{"formula": "intermetallic PtCu2Sn2", "sg": "P-6m2", "xc": "DFT-PBEsol", "average volume per atom [Å^3/atom]": 18}
{"formula": "strontium calcium bismuth oxide (SrCa4Bi2O2)", "sg": "Pmm2", "xc": "DFT-HSE06", "calculated electronic band gap [eV]": 1.2}